Calculated properties

When KTaI₃Cl₃ (R3m) is calculated with r2SCAN+rVV10, the in-plane electron effective mass m*_ab is 1.4 mₑ and the electron m* (∥ c) is 1.5 mₑ.
When Sr₂Ti₄O₉F₂ (C2/m) is calculated with r²SCAN, the electron effective mass along b is 1.1 mₑ, the conduction-band effective mass at 8° from the c axis is 7.3 mₑ and the effective electron mass at 8° to the a* axis is 8.9 mₑ.
We ran r2SCAN+rVV10 on K₄PdP₂S₈ (P1̄) and found that its effective electron mass at 13° to the a* axis is 1.4 mₑ, its conduction-band effective mass at 12° from the c axis is 4.3 mₑ and its electron effective mass at 2° from the normal to the ac plane is 16 mₑ.
When K₂CaCuBr₅ (Cmc2₁) is calculated with r2SCAN+rVV10, the electron effective mass along [100] is 0.28 mₑ, the electron m* (∥ c) is 0.36 mₑ and the electron effective mass along b is 0.47 mₑ.
We ran r²SCAN on MgPdF₄ (Cmmm) and found that its electron m* (∥ c) is 3.7 mₑ, its electron effective mass along [100] is 8.6 mₑ and its electron effective mass along b is 10 mₑ.
We ran r²SCAN on Na₂MnGeS₄ (I4̄) and found that its in-plane electron effective mass m*_ab is 2.1 mₑ and its electron m* (∥ c) is 5.3 mₑ.
When scheelite-type YbPO₄ is calculated with r²SCAN, the in-plane electron effective mass m*_ab is 47 mₑ.
We ran r²SCAN on Li₃MnH₇ (Cm) and found that its conduction-band effective mass at 4° from [101̄] is 1.1 mₑ and its effective electron mass at 23° to the a* axis is 1.5 mₑ.
We ran r²SCAN on Rb2OsO2F4 (C2/m) and found that its electron effective mass along b is 4.4 mₑ, its electron effective mass along [100] is 14 mₑ and its electron m* (∥ c) is 18 mₑ.
We ran r2SCAN+rVV10 on Cs₂ZnI₄ (Pnma) and found that its electron effective mass along b is 0.37 mₑ, its electron m* (∥ c) is 1.1 mₑ and its electron effective mass along [100] is 1.1 mₑ.
When Li3CoFeO5 (C2/m) is calculated with r2SCAN+U, the conduction-band effective mass at 3° from the c axis is 2.1 mₑ, the effective electron mass at 3° to the a* axis is 9.1 mₑ and the electron effective mass along b is 11 mₑ.
When ScGaTe₃ (Pnma) is calculated with r2SCAN+rVV10, the electron effective mass along b is 0.37 mₑ, the electron effective mass along [100] is 0.77 mₑ and the electron m* (∥ c) is 2.1 mₑ.